Hf2Mo2C3N [Pmmm] | PET-OMat-S (machine-learned potential) (remark: without LO-TO splitting) | highest zone-center phonon 707 cm⁻¹
cubic Ba4MgSb3O12 [Im-3m] | r²SCAN | colour CIELAB (L*) 33 | colour CIELAB (a*) -2 | colour CIELAB (b*) -8 | colour CIELAB (C*) 8
Ca3Si8P14 [P21/c], Ge on P's site, site 4e at 0.42 0.68 0.72 | HSE06 | transition level above valence band (0/-1) 0.05 eV | transition level below conduction band (0/-1) 1.48 eV
tetragonal Mn5SbTe2 [I4/mmm] | r2SCAN+rVV10 (remark: doubtful: it relaxed to a cell whose proportions differ from the given one's by over 8%) | density of states within about 0.2 eV of the Fermi level 0.677 states/eV per atom | spin polarisation near the Fermi level -29.25 % | shear modulus (Hill average) 18.08 GPa | Young's modulus (Hill average) 40.62 GPa | elastic constant C11 38.98 GPa | elastic constant C12 -0.81 GPa
cubic Ba2YNbO6 [Pn-3] | r²SCAN | energy above hull 0.0 meV/atom | cohesive energy 6.56 eV/atom | density 6.06 g/cm³; vs experiment: Ba2YNbO6 (Fm-3m): density 6.11 g/cm³
trigonal NaCuMgF6 [P312] | r2SCAN shifted to the HSE06 gap | refractive index at long wavelengths 1.51 | electronic permittivity 2.27 | refractive index at 589 nm 1.53 | birefringence at long wavelengths 0.047 | birefringence at 589 nm 0.054 | Abbe number 24
trigonal GaAlAs2 [P3m1] | r2SCAN+rVV10 | shear modulus 45 GPa | Young's modulus 113 GPa
monoclinic Zn2MnTa2O8 [C2/c], (110) slab, terminated by Zn (out of ZnO), with O, O (out of ZnO) and Mn beneath | r2SCAN+U | outer atoms move out from slab middle (Zn) -0.51 Å
AmIF [P4/nmm] | r2SCAN+rVV10 | bulk modulus 26 GPa
monoclinic Ti2Sn3Se10 [C2/m], two-dimensional (2D) nanosheet, 2 ML | r2SCAN+D3(BJ) | cleavage energy 0.33 J/m²
triclinic C10H5ClO3 [P-1] | r2SCAN+rVV10 | energy above hull 315 meV/atom | cohesive energy 5.41 eV/atom | density 1.72 g/cm³
MgBi2O4 [C2/m], on the lattice of CdBi2O4 | PBEsol+D3(BJ) | hole mass (harmonic mean over directions) 1.180 m_e
monoclinic C3H3NO2S2 [P2_1/c] | r2SCAN+rVV10 | mean Bader charge (C) -0.06 e | mean Bader charge (H) 0.14 e | mean Bader charge (O) -0.55 e | mean Bader charge (N) 0.19 e | mean Bader charge (S) 0.34 e
Nb3Fe8Rh [P3m1] | r2SCAN + spin-orbit coupling | orbital moments (spins along a, Rh) 0.081 μB
K3ClF6 [P21/c] | r²SCAN | electron mass (along b) 24 m_e
pyrochlore Gd2Pd2O7 | r2SCAN shifted to the HSE06 gap | direct absorption at 589 nm 0.00 per μm | efficiency of an ideal solar cell 0.5 μm thick by direct absorption 3.9 %